Interstitial B in Hf2TiN3 (I4/mmm) was studied in r2SCAN meta-GGA, where its B-induced change in net cell magnetic moment (one atom added) equals 0.00 Bohr magnetons.